Simulation summary

PBEsol+DMFT predicts that Sc₂CoAs (space group Amm2, No. 38) (+2.4% biaxial strain in the (010) plane) has a Sommerfeld constant of 4.964 mJ/(mol K²).

PBEsol+DMFT gives TiTaCo₃Ag (space group R3m, No. 160) (on the lattice of TiTaCo3Cu) a Sommerfeld constant of 20.160 mJ/(mol K²).

PBEsol+DMFT gives Ta₂MoWN₂ (space group P4mm, No. 99) a Sommerfeld constant of 3.324 mJ/(mol K²).

PBEsol+DMFT gives RuCo₄Cu₃ (space group Pmmm, No. 47) a Sommerfeld constant of 80.16 mJ/(mol K²).

PBEsol+DMFT gives CrRuFeAl (space group F4̄3m, No. 216) a Sommerfeld constant of 24.912 mJ/(mol K²).

PBEsol+DMFT predicts that Mn3Ni (space group P-6m2) has a Sommerfeld constant of 23.352 mJ/(mol K²).

PBEsol+DMFT gives Ni5PTe2 (space group I4/mmm) a Sommerfeld constant of 13.768 mJ/(mol K²).

PBEsol+DMFT predicts that ZrFeH (space group Pmma, No. 51) has a Sommerfeld constant of 14.898 mJ/(mol K²).